| Formula | Symmetry | Functional | Unit cell volume (16 atoms) [Å³] |
|---|---|---|---|
| In2GeSe | I-42d | HSEsol | 459.0 |